- ordered Hf0.25Zr0.5Ti0.25O2 (space group C222, no. 21): PBEsol unit cell volume (24 atoms) 321.1 Å³
- omega-titanium: PW91 volume of the unit cell 51.37 Å³, number of atoms in the cell 3
- TaWV2GeSi (space group Pm): r2SCAN volume of the conventional unit cell (12 atoms) 173.1 Å³, volume per atom 14.43 Å³
- Na1 O5 P1 Te1 (space group P-1, no. 2): r2SCAN cell volume V 212.3 Å³, number of formula units Z 2, volume per atom 13.27 Å³
- δ-molybdenum mononitride (space group P63mc, no. 186): LDA unit cell volume (Z = 8) 154.6 Å³
- fct iron platinum: EAM (force field) volume of the conventional unit cell 25.69 Å³, number of formula units Z 1, volume per atom 12.84 Å³
- InGa2 (space group I4/mmm): HSE06 cell volume (Z = 2) 127.5 Å³
- N2 Pt1 S2 Sr3 (space group P21/c, no. 14): r2SCAN unit cell volume (Z = 8) 1493 Å³
- BaNbB4 (space group P6/mmm): TM unit cell volume 69.84 Å³, number of formula units Z 1
- tantalum niobium vanadium oxide TaNb2VO10 (space group P-4, no. 81): MACE-MPA-0 (machine-learned potential) (remark: doubtful) volume of the conventional unit cell (14 atoms) 205.3 Å³
- barium magnesium antimonide BaMg2Sb2 (space group P-3m1, no. 164): PET-MAD-S 1.6+D3(BJ) (machine-learned potential) unit cell volume (5 atoms) 159.1 Å³, volume per atom 31.83 Å³
- La1 N5 Si3 (space group P212121, no. 19): r2SCAN unit cell volume (36 atoms) 427.3 Å³
- Hf2MoO6 (space group P-1): HSE06 unit cell volume 99.99 Å³, number of atoms in the cell 9
- calcium zirconium tin oxide Ca2ZrSnO6 (space group P4/mmm, no. 123): PBE conventional cell volume 139.9 Å³, number of atoms in the cell 10
- Ti-Ni-Be compound Ti2Ni3Be (space group P63/mmc, no. 194): r2SCAN volume of the conventional unit cell (12 atoms) 141.7 Å³, volume per atom 11.81 Å³
- linzhiite (iron disilicide): r2SCAN conventional cell volume (Z = 1) 36.69 Å³
- La-Pt-Au compound La2PtAu (space group R-3m, no. 166): PBEsol unit cell volume (hexagonal axes) 329.4 Å³, number of atoms in the cell 12
- yttrium scandium telluride YScTe (space group P4/nmm, no. 129): PET-OMat-S (machine-learned potential) unit cell volume 151.2 Å³, number of formula units Z 2
- Mg-Cu-Pd compound MgCuPd2 (space group P4/mmm, no. 123): r2SCAN volume of the conventional unit cell (Z = 1) 56.89 Å³
- ordered Hf3Te0.75S0.25 (space group P1, no. 1): SevenNet-l3i5 (machine-learned potential) cell volume V (16 atoms) 342.9 Å³, volume per atom 21.43 Å³
- Bi1 Ge2 La1 O6 (space group R-3m, no. 166): r2SCAN unit cell volume (hexagonal axes, 30 atoms) 556.6 Å³, volume per atom 18.55 Å³
- manganese iron iridium oxide MnFe2IrO6 (space group Ibca, no. 73): r²SCAN+U volume of the conventional unit cell 858.4 Å³, number of formula units Z 8
- Zr2PtSi2 (space group Immm): OFR2 volume of the unit cell (10 atoms) 167.2 Å³, volume per atom 16.72 Å³
- C2 Hf2 N1 Nb1 (space group P3m1, no. 156): PBEsol unit cell volume 69.42 Å³, number of atoms in the cell 6